InV₃O₈ (space group P1)
functional: r2SCAN+U
hole effective mass at 18° from the normal to the ac plane: 1.9 mₑ
m_h at 6° to [100]: 2.7 mₑ
m_h* (⊥ ab plane): 36 mₑ